DFT results

r2SCAN predicts that Ga<sub>3</sub>BAs<sub>4</sub> in I-42m has a net moment per formula unit of 0.00 μB. r2SCAN predicts that Ni<sub>2</sub>BO<sub>4</sub> in Fd-3m has a net moment per formula unit of 3.00 μB. r2SCAN predicts that NaCaP in P-62m has a net moment per formula unit of 0.00 μB. r2SCAN predicts that MnCo4In5 in P4/mmm (remark: another spin order may be lower) has a net moment per formula unit of 6.41 μB. r2SCAN gives terbium(III) sulfide in R-3c (remark: 4f moments left out) a net moment per formula unit of 0.00 μB. r2SCAN predicts that Sc<sub>2</sub>Mg<sub>5</sub>N in R-3m has a net moment per formula unit of 0.00 μB. r2SCAN gives Mn<sub>3</sub>Fe<sub>3</sub>Pt<sub>2</sub>Ni<sub>4</sub> in P2/m (remark: another spin order may be lower) a net moment per formula unit of 23.37 μB. r2SCAN predicts that Chevrel-phase LaMo<sub>6</sub>Se<sub>8</sub> (remark: the magnetic order is undecided) has a net moment per formula unit of 0.68 μB. r2SCAN predicts that Mn<sub>2</sub>RhPd in Fm-3m (remark: the magnetic order is undecided) has a net moment per formula unit of 9.2 μB. r2SCAN predicts that ScTi<sub>5</sub>Pd<sub>6</sub> in Immm has a net moment per formula unit of 0.00 μB. PBE predicts that CaCdPb in P-62m has a net moment per formula unit of 0.00 μB. r2SCAN gives Ti<sub>5</sub>Re<sub>3</sub>OsPd in P4mm a net moment per formula unit of 0.00 μB.